First-principles data

| Formula | Space group | Theory | Compression modulus [GPa] |
|---|---|---|---|
| brannerite-type magnesium metavanadate | C2/m | r2SCAN+U | 60 |
| WMg2B6 | P6/mmm | r2SCAN | 215 |
| hexagonal InNi3 | - | r2SCAN | 168 |
| Ir2YLaP2O2 | P4mm | r2SCAN | 128 |